Computed values

crystal  space group  case  theory  remark  result
Cu2MgSiTeSe3  Cm  at 300 K  r2SCAN  -  lattice thermal conductivity 4.3 W/(m K); isotopically pure lattice thermal conductivity 4.4 W/(m K); lattice thermal conductivity in 100 nm grains 2.1 W/(m K); lattice thermal diffusivity 2.6 mm²/s; isochoric heat capacity 1.65 MJ/(m³ K); heat capacity weighted anharmonic linewidth percent of frequency 2.2
Pb$_{2}$UO$_{2}$(PO$_{4}$)$_{2}$  P$\bar{1}$  at T = 300 K  r2SCAN  -  lattice thermal conductivity (a) 1.2 W/(m K); lattice thermal conductivity (b) 0.93 W/(m K); lattice thermal conductivity (c) 0.91 W/(m K)
Zn$_{2}$TiF$_{8}$  C2/m  at T = 300 K  r2SCAN  -  lattice thermal conductivity 3.1 W/(m K); isotopically pure lattice thermal conductivity 3.1 W/(m K); lattice thermal conductivity in 100 nm grains 2.5 W/(m K); lattice thermal diffusivity 1.0 mm²/s; isochoric heat capacity 2.95 MJ/(m³ K); heat capacity weighted anharmonic linewidth percent of frequency 5.7
Na$_{5}$ErMo$_{4}$O$_{16}$  I4$_{1}$/a  at T = 300 K  r2SCAN  -  lattice thermal conductivity 1.5 W/(m K); isotopically pure lattice thermal conductivity 1.5 W/(m K); lattice thermal conductivity in 100 nm grains 1.2 W/(m K); lattice thermal diffusivity 0.65 mm²/s; isochoric heat capacity 2.28 MJ/(m³ K); heat capacity weighted anharmonic linewidth percent of frequency 3.8
NiSeO$_{2}$  P1  at T = 600 K  r2SCAN+U  -  lattice thermal conductivity (a) 1.6 W/(m K); lattice thermal conductivity (b) 1.4 W/(m K); lattice thermal conductivity (c) 2.1 W/(m K)
kagome iron monostannide  -  at T = 600 K  r2SCAN  metallic, and in good metals electrons carry most of the heat; by PBEsol, their part is 24 W/(m K) at 300 K; the lattice part leaves out scattering by electrons, so may be too high  lattice thermal conductivity (a) 2.9 W/(m K); lattice thermal conductivity (b) 2.9 W/(m K); lattice thermal conductivity (c) 2.8 W/(m K)
La2SiO4Te  Pbcm  at 600 K  r2SCAN  -  lattice thermal conductivity (a) 1.5 W/(m K); lattice thermal conductivity (b) 1.6 W/(m K); lattice thermal conductivity (c) 1.2 W/(m K)
Ag$_{3}$VSe$_{3}$S  R3m  at T = 300 K  r2SCAN+rVV10  -  lattice thermal conductivity 1.1 W/(m K); isotopically pure lattice thermal conductivity 1.1 W/(m K); lattice thermal conductivity in 100 nm grains 0.77 W/(m K); lattice thermal diffusivity 0.81 mm²/s; isochoric heat capacity 1.41 MJ/(m³ K); heat capacity weighted anharmonic linewidth percent of frequency 4.2
4H-Ge  P63/mmc  at 600 K  r2SCAN  -  lattice thermal conductivity 21 W/(m K); isotopically pure lattice thermal conductivity 22 W/(m K); lattice thermal conductivity in 100 nm grains 10 W/(m K); lattice thermal diffusivity 12 mm²/s; isochoric heat capacity 1.78 MJ/(m³ K); heat capacity weighted anharmonic linewidth percent of frequency 1.0
α-lithium nitridovanadate  -  at T = 300 K  r2SCAN  -  lattice thermal conductivity (a) 5.3 W/(m K); lattice thermal conductivity (b) 5.3 W/(m K); lattice thermal conductivity (c) 6.6 W/(m K)
SrCdAsH  P6$_{3}$mc  at T = 300 K  r2SCAN  -  lattice thermal conductivity 3.1 W/(m K); isotopically pure lattice thermal conductivity 3.2 W/(m K); lattice thermal conductivity in 100 nm grains 2.1 W/(m K); lattice thermal diffusivity 2.1 mm²/s; isochoric heat capacity 1.52 MJ/(m³ K); heat capacity weighted anharmonic linewidth percent of frequency 1.7
CoRu$_{7}$  P$\bar{6}$m2  at T = 600 K  r2SCAN  metallic, and in good metals electrons carry most of the heat; the lattice part leaves out scattering by electrons, so may be too high  lattice thermal conductivity (a) 8.4 W/(m K); lattice thermal conductivity (b) 8.4 W/(m K); lattice thermal conductivity (c) 12 W/(m K)